* F dissolved in Mo at 600 K: r2SCAN meta-GGA segregation energy at the deepest site -3.159 eV, volume added per dissolved atom -1.636 Å³
* SrGa2Te4 (space group I4/m): r²SCAN+rVV10 field gradient Vzz (Sr) 11.7 ×10²¹ V/m², field gradient's asymmetry (Sr) 0.00, quadrupole coupling size (Sr) 86.1 MHz, highest NQR line (Sr) 14.3 MHz, field gradient Vzz (Ga) -0.114 ×10²¹ V/m², field gradient's asymmetry (Ga) 0.00